{"compound": "C6H6CaCl2N2O", "space_group": "Pc", "method": "r2SCAN+rVV10", "energy above hull [meV/atom]": 167, "cohesive energy [eV/atom]": 4.95, "density [g/cm³]": 1.66}
{"compound": "C2H6O6S2Zn", "space_group": "Cc", "method": "r2SCAN+rVV10", "energy above hull [meV/atom]": 247, "cohesive energy [eV/atom]": 4.00, "density [g/cm³]": 2.47}
{"compound": "AlNbVO6", "space_group": "P4_2nm", "method": "r2SCAN+U", "energy above hull [meV/atom]": 36, "density [g/cm³]": 4.87}
{"compound": "KCeCoF6", "space_group": "P-31c", "method": "r2SCAN+U", "energy above hull [meV/atom]": 136, "density [g/cm³]": 3.67}
{"compound": "Sr2V2O7", "space_group": "P-1", "method": "r2SCAN", "energy above hull [meV/atom]": 14, "cohesive energy [eV/atom]": 6.00, "density [g/cm³]": 4.10}
{"compound": "La2HfN2Se2", "space_group": "I4/mmm", "method": "r2SCAN", "energy above hull [meV/atom]": 29, "cohesive energy [eV/atom]": 6.21, "density [g/cm³]": 7.57, "formation energy with spin-orbit coupling [eV/atom]": -2.084}
{"compound": "scheelite-type CaSeO4", "experiment": "density = 3.93 g/cm³ (tetragonal)", "method": "r2SCAN", "energy above hull [meV/atom]": 0.0, "cohesive energy [eV/atom]": 4.48, "density [g/cm³]": 4.09}
{"compound": "LiScBr4", "space_group": "P2/m", "method": "r2SCAN+rVV10", "energy above hull [meV/atom]": 12, "cohesive energy [eV/atom]": 3.83, "density [g/cm³]": 3.88}